{"compound": "Hf3CuAu2Al3", "space_group": "No. 189", "method": "DFT (r2SCAN)", "plasma frequency [eV]": 2.01, "root-mean-square Fermi velocity [×10⁵ m/s]": 2.77, "resistivity–mean free path product (ρλ) [×10⁻¹⁶ Ω m²]": 37.5, "ħω_p,min [eV]": 1.96, "largest principal plasma frequency [eV]": 2.10, "resistivity scaling figure of merit ρλ for the best axis [×10⁻¹⁶ Ω m²]": 35.5}
{"compound": "Y7PdSe5", "space_group": "No. 63", "method": "r2SCAN+rVV10", "plasma frequency [eV]": 2.52, "root-mean-square Fermi velocity [×10⁵ m/s]": 3.71, "resistivity–mean free path product (ρλ) [×10⁻¹⁶ Ω m²]": 31.0, "ħω_p,min [eV]": 1.84, "largest principal plasma frequency [eV]": 3.08, "resistivity scaling figure of merit ρλ for the best axis [×10⁻¹⁶ Ω m²]": 21.5}
{"compound": "Sr2AlSnTe5", "space_group": "No. 36", "method": "r2SCAN+rVV10", "plasma frequency [eV]": 1.76, "root-mean-square Fermi velocity [×10⁵ m/s]": 3.81, "resistivity–mean free path product (ρλ) [×10⁻¹⁶ Ω m²]": 65.0, "ħω_p,min [eV]": 0.70, "largest principal plasma frequency [eV]": 2.20, "resistivity scaling figure of merit ρλ for the best axis [×10⁻¹⁶ Ω m²]": 39.2}
{"compound": "V2CrPd9", "space_group": "P4/mmm", "method": "DFT (r2SCAN)", "plasma frequency [eV]": 3.44, "root-mean-square Fermi velocity [×10⁵ m/s]": 2.68, "resistivity–mean free path product (ρλ) [×10⁻¹⁶ Ω m²]": 12.6, "ħω_p,min [eV]": 2.60, "largest principal plasma frequency [eV]": 3.79, "resistivity scaling figure of merit ρλ for the best axis [×10⁻¹⁶ Ω m²]": 10.6}